We ran DFT-r2SCAN on SrAgF5 (space group C2/c) and found that its ΔE_hull is 72 meV atom⁻¹, its E_coh is 3.74 eV atom⁻¹ and its crystallographic density D_x is 3.95 g/cm^3.
When monoclinic Pd5Se2 (space group C2/c, no. 15) is calculated with DFT-r2SCAN, the shear modulus G is 26 GPa and the elastic modulus (E) is 72 GPa.
When cubic Fr3IrH6 (space group Fm-3m, no. 225) is calculated with r²SCAN + spin-orbit coupling, the Δ_SO is 0.53 eV, the spin-splitting energy ΔE (VB) is 0.00 meV, the valence-band spin-splitting coefficient α is 0.00 eV Å, the spin splitting Δ_CB is 0.00 meV and the k-linear conduction-band spin-splitting coefficient is 0.00 eV Å.
When monoclinic Pd2TiO6 (space group P2_1/m, no. 11) (temperature: 300) is calculated with DFT-HSE06, the κ_ph at 300 K along the most thermally conductive direction, from the BTE at the HSE06 level is 45.47 W m⁻¹ K⁻¹, the κ_L,avg (300 K, isotopically pure, BTE, HSE06) is 23.54 W m⁻¹ K⁻¹, the τ_4ph⁻¹/τ_tot⁻¹ for heat-carrying phonons at T = 300 K (HSE06, Boltzmann equation) is 8.2 %, the MFP below which phonons contribute 50% of κ_lat at 300 K (HSE06, BTE) is 80.7 nm, the κ_L along a at 300 K (HSE06, BTE) is 15.12 W m⁻¹ K⁻¹ and the κ_L along b at 300 K (BTE, HSE06) is 45.47 W m⁻¹ K⁻¹.
We ran PBE0 on Hf on Ge's site next to a vacancy of Ge in alpha-quartz GeO2 (space group P3121) (remark: Hf_Ge–v_Ge(-2) can rearrange into a lower defect) and found that its (2-/-) charge transition level above the VBM is 4.91 eV.
We ran SevenNet-l3i5 (machine-learned potential) on orthorhombic La3Sc2P4As (space group Immm, no. 71) and found that its V/N is 24.5 Å³ per atom.
When the (001) surface of Tb2Er2Fe2NiCuC4 (space group P-4m2) is calculated with DFT-r2SCAN, the work function is 1.95 eV.
We ran DFT-r2SCAN on rhombohedral Ti7Ni6 (space group R-3m, no. 166) and found that its formation energy per atom is -0.35 eV atom⁻¹.